{"compound": "Be2Si2SbAs3", "space_group": "C2", "method": "r2SCAN", "unit-cell volume [Å³]": 325.0, "number of formula units Z": 2}
{"compound": "AlGeTe", "space_group": "R-3m", "method": "r²SCAN+rVV10", "unit-cell volume (hexagonal axes, Z = 6) [Å³]": 506.9}
{"compound": "CrI2O7", "space_group": "Cmcm", "method": "PBE+U", "unit-cell volume (Z = 4) [Å³]": 623.2}
{"compound": "Fe3Pt", "space_group": "Cmcm", "method": "r2SCAN", "unit-cell volume (Z = 4) [Å³]": 208.3}
{"compound": "strontium hafnium zirconium oxide Sr3HfZr2O9", "space_group": "Cmmm", "method": "SevenNet-0 (machine-learned potential)", "unit-cell volume (30 atoms) [Å³]": 438.0}
{"compound": "strontium hydroxide (Sr(OH)2)", "space_group": "Pnma", "method": "PBE", "unit-cell volume [Å³]": 242.8, "number of atoms in the cell": 20, "volume per atom [Å³]": 12.14}
{"compound": "sodium niobium fluoride Na2NbF6", "space_group": "P4_2/mnm", "method": "r2SCAN", "unit-cell volume [Å³]": 256.7, "number of formula units Z": 2}
{"compound": "S2O2Cl6", "space_group": "P-1", "method": "r²SCAN+D4", "unit-cell volume [Å³]": 254.3, "number of atoms in the cell": 10}
{"compound": "Y2Ni3Al4Si6", "space_group": "I4/mmm", "method": "PBE", "unit-cell volume [Å³]": 482.1, "number of atoms in the cell": 30}
{"compound": "AgNi2Sn", "space_group": "P4/mmm", "method": "SCAN+rVV10", "unit-cell volume (4 atoms) [Å³]": 56.56}
{"compound": "MoWGe4", "space_group": "Cmmm", "method": "LAK", "unit-cell volume (12 atoms) [Å³]": 184.9}
{"compound": "yttrium tungsten oxide Y6WO12", "space_group": "R-3", "method": "r²SCAN+rVV10", "unit-cell volume (hexagonal axes, 57 atoms) [Å³]": 763.2, "volume per atom [Å³]": 13.39}
{"compound": "RbAgSiBr6", "space_group": "P312", "method": "r2SCAN", "unit-cell volume (Z = 1) [Å³]": 313.0, "volume per atom [Å³]": 34.78}
{"compound": "Hf3ZrNb2N6", "space_group": "P-6m2", "method": "r2SCAN", "unit-cell volume [Å³]": 136.1, "number of formula units Z": 1, "volume per atom [Å³]": 11.34}
{"compound": "MoAu3 intermetallic", "space_group": "P6_3/mmc", "method": "PBEsol", "unit-cell volume (8 atoms) [Å³]": 133.3}
{"compound": "Rh2SiAsPTe", "space_group": "P21", "method": "HSEsol", "unit-cell volume (12 atoms) [Å³]": 205.1}